Computed values

## monoclinic indium gallium zinc oxide (space group P2/m, monoclinic), N dopant on an O site neighboring a Zn-on-Ga antisite, ordered alloy phase
r2SCAN results
remark: the host may rearrange around N_O–Zn_Ga(+4); N_O–Zn_Ga(+4) may not be converged; N_O(+4) may not be converged
binding energy (positive if they attract) (N_O(+4) + Zn_Ga(0) → N_O–Zn_Ga(+4)): 1.21 eV

## cubic yttrium(III) oxide (space group Ia-3, cubic), Al dopant on an Y site neighboring a missing O atom
HSE06 results
binding energy (positive if they attract) (Al_Y(0) + v_O(+2) → Al_Y–v_O(+2)): 1.18 eV
binding energy (positive if they attract) (Al_Y(0) + v_O(+1) → Al_Y–v_O(+1)): 0.67 eV
binding energy (positive if they attract) (Al_Y(0) + v_O(0) → Al_Y–v_O(0)): 0.41 eV
binding energy (positive if they attract) (Al_Y(-1) + v_O(0) → Al_Y–v_O(-1)): 0.58 eV
binding energy (positive if they attract) (Al_Y(-1) + v_O(-1) → Al_Y–v_O(-2)): 0.65 eV